First-principles data

At the r2SCAN with HSE06's shift level, a-Si-B-Al-Y-O-N (cation ratio Si:B:Al:Y = 54:21:16:9, N/(N+O) = 0.47) (remark: a learned potential made the glass) shows a calculated Tauc bandgap Eg of 4.735 eV and a n at 633 nm of 1.812.